Computed values

Formula & Space group & Case & Method & Remark & Result \\
\hline
AuPd$_{4}$Ti & No. 67 & - & r2SCAN & - & NN Ti–Pd separation 2.63 Å; minimum Pd–Pd interatomic distance 2.76 Å; NN Pd–Au separation 2.77 Å \\
Ga$_{4}$Zn$_{2}$Sr$_{3}$ & No. 187 & - & r2SCAN & - & Sr 4d projected DOS at the Fermi level (states/eV per Sr atom) 0.60; Zn 3d projected DOS at the Fermi level (states/eV per Zn atom) 0.012; Ga 4s projected DOS at the Fermi level (states/eV per Ga atom) 0.012; Ga 4p projected DOS at the Fermi level (states/eV per Ga atom) 0.55 \\
MgPt2Si & Cmcm & - & r2SCAN & - & rigidity modulus 60 GPa; Young's modulus 159 GPa \\
bismuth arsenate (BiAsO$_{4}$) & No. 88 & (001) surface, 2 O termination above BiAs, from the bulk band edges & r2SCAN & - & conduction band minimum below the vacuum level 4.23 eV \\
SrCaTe2 & R-3m & - & r2SCAN+rVV10 & - & formation energy per atom -1.98 eV/atom \\
Zn4CoS5 & I-4 & (211) surface & r2SCAN & may be polar & surface energy per unit area 0.83 J m⁻² \\
SnSrBr$_{4}$ & No. 10 & 119Sn Mössbauer resonance & r2SCAN+rVV10 & - & isomeric shift of Sn referred to CaSnO$_{3}$ or SnO$_{2}$ 4.25 mm/s; QS(Sn) -0.21 mm/s; EFG V$_{zz}$ (Sn) 2.54 ×10²¹ V/m²; η$_{Q}$(Sn) 0.04 \\
Mg2NF & I41/amd & N on F's site & r2SCAN with HSE06 band edges & - & 0–0 transition energy for hole capture starting from charge state -2 2.12 eV; relaxation energy E$_{rel}$ (hole capture, initial charge -2) 0.86 eV; mean phonon energy of the q → q + 1 hole-capture transition with q = -2 45 meV; HR factor S, lower limit (h⁺ capture, charge state -2) 19.3; classical barrier height E$_{b}$ for nonradiative h⁺ capture at q = -2 0.46 eV; PL band maximum ħω_max for radiative capture of a VBM hole in charge state -2 1.26 eV \\
BaAg2Au & R3m & - & r2SCAN & - & interband part of Im ε(ω) at a photon energy of 3 eV 6.7; interband part of Im ε(ω) at a photon energy of 5 eV 5.0 \\
CuPtLa$_{2}$Si$_{4}$ & No. 38 & - & r2SCAN & - & elastic modulus c$_{11}$ 186 GPa; elastic modulus c$_{12}$ 66.3 GPa; elastic modulus c$_{13}$ 80.1 GPa; elastic modulus c$_{22}$ 166 GPa; elastic modulus c$_{23}$ 78.3 GPa; elastic modulus c$_{33}$ 196 GPa \\
AlGa$_{4}$Cu$_{3}$Sr$_{2}$ & No. 115 & - & r2SCAN & - & elastic modulus c$_{11}$ 129 GPa; elastic modulus c$_{12}$ 21.7 GPa; elastic modulus c$_{13}$ 55.7 GPa; elastic modulus c$_{33}$ 104 GPa; elastic modulus c$_{44}$ 45.5 GPa; elastic modulus c$_{66}$ 29.7 GPa \\
AuYbSi & No. 44 & - & r2SCAN & - & optical dielectric constant (real part, 633 nm) 3.7; ε″(633 nm) 15 \\
SnZnZr$_{4}$ & No. 124 & - & r2SCAN & - & minimum Sn–Sn interatomic distance 2.81 Å; minimum Zn–Zn interatomic distance 2.81 Å; NN Zr–Zn separation 2.87 Å \\
Pt$_{5}$La & No. 191 & - & PBEsol with spin–orbit coupling & - & λ$_{ep}$ 0.43; partial λ of the lowest three phonon branches relative to λ$_{tot}$ 30 %; critical temperature for superconductivity 0.31 K; anisotropic T$_{c}$ 0.40 K; superconducting transition temperature from the McMillan formula 0.36 K; T$_{c}$^AD 0.36 K \\
SnAg$_{2}$YS$_{4}$ & No. 119 & 119Sn Mössbauer resonance & r2SCAN & - & isomeric shift of Sn referred to CaSnO$_{3}$ or SnO$_{2}$ 2.88 mm/s; QS(Sn) 0.03 mm/s; EFG V$_{zz}$ (Sn) -0.40 ×10²¹ V/m²; η$_{Q}$(Sn) 0.09 \\
Mg$_{3}$BaGeN$_{4}$ & No. 8 & - & r2SCAN & - & maximum longitudinal piezoelectric stress coefficient 0.60 C/m²; maximum longitudinal piezoelectric strain coefficient 3.1 pC/N; maximum shear piezoelectric coefficient d 4.9 pC/N; magnitude of d$_{h}$ 2.2 pC/N; longitudinal g$_{max}$ 20.6 mV m/N; maximum k_t² 1.1 % \\